DFT results

HfH2SeS (space group C2/m); vdW-DF-cx; unit-cell volume (Z = 4): 409.2 Å³; volume per atom: 20.46 Å³
ReCr2O6 (space group P4_2/mnm); CHGNet 0.3.0 (machine-learned potential); unit-cell volume (Z = 2): 195.0 Å³
CaMg2As2 (space group P-3m1); r2SCAN; unit cell volume: 116.1 Å³; number of formula units Z: 1
cubic perovskite KCdF3; PBE; unit cell volume (Z = 1): 89.06 Å³
Hf4WAl2Si (space group I4/mcm); r2SCAN; unit-cell volume: 580.2 Å³; number of formula units Z: 4
Pd4Ag5 (space group Immm); EAM (force field); volume of the unit cell (18 atoms): 285.5 Å³
La2SbI2 (space group P-3m1); vdW-DF-cx; cell volume V (5 atoms): 191.5 Å³
HgTeCl (space group P-1); HSE06+D3; unit-cell volume: 192.8 Å³; number of atoms in the cell: 6
Ge2Ga2Te5 (space group P-3m1); rev-vdW-DF2; cell volume V (9 atoms): 244.5 Å³
Sn2SeTe (space group P4/mmm); LDA; unit cell volume: 111.7 Å³; number of atoms in the cell: 4; volume per atom: 27.94 Å³
BaRuN3 (space group C2/m); PET-OMAD-S (machine-learned potential); conventional cell volume: 380.4 Å³; number of atoms in the cell: 20; volume per atom: 19.02 Å³
CdHg2In3Sb3Te3 (space group Cm); HSE06; cell volume V: 845.9 Å³; number of formula units Z: 2
Ba2ZrSnO6 (space group P4/mmm); LDA; unit-cell volume: 139.7 Å³; number of formula units Z: 1
cubic Laves phase UOs2; PBEsol+U; cell volume V: 411.7 Å³; number of atoms in the cell: 24
CaY4Mg3Al4Hf4O24 (space group I-4); r2SCAN; cell volume: 1934 Å³; number of formula units Z: 4
SrRu2GeAs (space group I4mm); r2SCAN; unit cell volume (10 atoms): 192.2 Å³
Ag16Cu8PtO4(PO4)7 (space group P1); r2SCAN; unit cell volume (Z = 1): 817.9 Å³
Fe4CoPtNi4 (space group Pm); MACE-MPA-0 (machine-learned potential); volume of the conventional unit cell (Z = 1): 119.4 Å³; volume per atom: 11.94 Å³
Ge-III; Tersoff (force field); volume of the conventional unit cell: 261.4 Å³; number of atoms in the cell: 12
PtSi2 (space group Pnnm); GAM; cell volume (Z = 2): 92.82 Å³
PbFCl (space group F-43m); LDA; volume of the unit cell (12 atoms): 263.0 Å³
RbKTeO3 (space group P321); r2SCAN; volume of the unit cell (Z = 2): 256.0 Å³; volume per atom: 21.33 Å³
VCo2Ni (space group R-3m); r2SCAN; volume of the unit cell (hexagonal axes): 391.3 Å³; number of formula units Z: 9
Ba2UNiO6 (space group Fm-3m); r2SCAN; cell volume (40 atoms): 578.4 Å³